Calculated properties

SrCaMgTe3 (space group C2/c) by DFT-PBEsol -> polycrystalline transverse sound velocity 2.225 km/s, elastic Debye temperature θ_D 234.1 K
Co₄LiIn₃ (space group P4/mmm) by DFT (r2SCAN) -> polycrystalline transverse sound velocity 2.487 km/s, elastic Debye temperature θ_D 340.1 K
Sr3SSe2 (space group Immm) by PBEsol+D3(BJ) -> polycrystalline transverse sound velocity 2.731 km/s, elastic Debye temperature θ_D 297.5 K
Sr₂AgAuBi₂ (space group Cm) by PET-MAD-S 1.6 (machine-learned potential) -> polycrystalline transverse sound velocity 1.700 km/s, elastic Debye temperature θ_D 180.8 K
HfZr₃Ge₄ (space group Cm) by PET-OMAD-S (machine-learned potential) -> polycrystalline transverse sound velocity 2.834 km/s, elastic Debye temperature θ_D 356.7 K
BeMg2Te2Se (space group Cm) by DFT-PBEsol -> polycrystalline transverse sound velocity 1.955 km/s, elastic Debye temperature θ_D 217.8 K
ZnCd₂C₃N₆ (space group C2/m) by DFT-PBEsol -> polycrystalline transverse sound velocity 2.408 km/s, elastic Debye temperature θ_D 352.4 K
Mg₂HfZrN₄ (space group P2/m) by hybrid DFT (HSE06) -> polycrystalline transverse sound velocity 4.491 km/s, elastic Debye temperature θ_D 659.1 K